First-principles data

Compound	Symmetry	Method	Formation enthalpy [eV per atom]
Co₂NiIrGa₄	#166	r2SCAN meta-GGA	-0.31